Computed values

| compound | symmetry | case | method | result |
|---|---|---|---|---|
| MnCu4Hg5 | P4/mmm, no. 123 | +2.4% equibiaxial strain in (001), other strain components zero | OFR2 | net magnetic moment μ 0.41 μB/atom |
| Sc4Rh2In5 | P2/m, no. 10 | (20-1) facet | r2SCAN | surface energy 1.15 J/m2 |